DFT results

We ran MACE-MPA-0 (machine-learned potential) on Ti4GeSi (space group P4/mcc) and found that its conventional cell volume is 189.4 Å³ and its number of formula units Z is 2.
We ran DFT-PBEsol on TiGaBr6 (space group R-3) and found that its conventional cell volume (hexagonal axes) is 622.8 Å³ and its number of atoms in the cell is 24.
When CsPO3 (space group Pbcm) is calculated with DFT-r2SCAN, the conventional cell volume is 417.6 Å³ and the number of atoms in the cell is 20.
When Ag2AlBO4 (space group P21/c) is calculated with DFT-r2SCAN, the conventional cell volume (64 atoms) is 730.9 Å³.
When RbNa2CrO4 (space group I-42m) is calculated with r2SCAN+U, the conventional cell volume (16 atoms) is 248.3 Å³ and the volume per atom is 15.52 Å³.
When Zn2GeSiN4 (space group Pc) is calculated with PBE+D3, the conventional cell volume (16 atoms) is 177.5 Å³.
We ran DFT-PBE on BaSrHf2O6 (space group I-42m) and found that its conventional cell volume is 287.8 Å³ and its number of atoms in the cell is 20.
We ran DFT-PBEsol on Pb2ZrNbO6 (space group R3m) and found that its conventional cell volume (hexagonal axes, 30 atoms) is 415.2 Å³.
When Ba2NbRuO6 (space group Fm-3m) is calculated with DFT-r2SCAN, the conventional cell volume is 532.1 Å³, the number of formula units Z is 4 and the volume per atom is 13.30 Å³.
When KRuF6 (space group R-3m) is calculated with MACE-MPA-0 (machine-learned potential), the conventional cell volume (hexagonal axes, 24 atoms) is 416.6 Å³.
When TiSiO4 (space group Cmmm) is calculated with DFT-HSE06, the conventional cell volume is 108.2 Å³ and the number of atoms in the cell is 12.
We ran DFT-PBEsol on Na2ZnCl2Br2 (space group Cmmm) and found that its conventional cell volume (14 atoms) is 350.4 Å³.